When tetragonal Zr2Si2TeSe [P4mm, #99] is calculated with DFT (r2SCAN), the magnetic moment is 0.00 μB per formula unit.
We ran r2SCAN+D4 on monoclinic AuSeBr [P21/c, #14] and found that its magnetic moment is 0.00 μB per formula unit.
When KLiBaSrH6 [F-43m] is calculated with DFT (r2SCAN), the magnetic moment is 0.00 μB per formula unit.
We ran DFT (r2SCAN) on monoclinic Sb(SO4)F [Cc, #9] and found that its magnetic moment is 0.00 μB per formula unit.